Calculated properties

crystal	symmetry	system	method	longitudinal (P-wave) modulus fed into AMSET [GPa]
tetragonal BeSiSb2	I-42d	-	strained cells' stresses (r2SCAN+rVV10)	124
cubic Sn17Ge6	I-43m	temperature: 300, bands: hse06, carriers: holes, doping: 19	strained cells' stresses (r2SCAN)	75
rhombohedral CaZrN2	R-3m	-	strained cells' stresses (r2SCAN)	353